First-principles data

| crystal | symmetry | system | method | result |
|---|---|---|---|---|
| Cr<sub>2</sub>Co<sub>21</sub>B<sub>6</sub> (chromium cobalt boride) | No. 225 | - | r2SCAN | ρ 8.33 g/cc; energy relative to the most stable decomposition products 60 meV atom⁻¹; E<sub>coh</sub> 5.02 eV per atom; electronic density of states at the Fermi level N(E<sub>F</sub>) 0.93 per eV per atom |
| Pb<sub>2</sub>CaO<sub>2</sub>Cl<sub>2</sub> | No. 12 | sheet, 1 ML | rVV10 | cleaving energy 0.41 J/m2 |
| Sr-Pt compound SrPt | No. 194 | - | r2SCAN | absorption cross section per particle volume (C<sub>abs</sub>/V) for a small sphere immersed in water, 400 to 700 nm 18 μm²/μm³; absorption cross section per particle volume (C<sub>abs</sub>/V) for a small sphere immersed in water, 700 to 1350 nm 7.6 μm²/μm³ |
| Ca3MnBi2O9 | P-3m1 | - | CHGNet 0.3.0 (machine-learned potential) | mean atomic volume 14.5 Å³ per atom |